DFT results

r2SCAN+rVV10 with dielectric-dependent hybrid r2SCAN band edges predicts that the CuAlTe2 (110)/cubic CdSe (110) heterojunction (remark: this method missed its lab check) has an Ec(CuAlTe2) - Ec(CdSe) of 1.62 eV.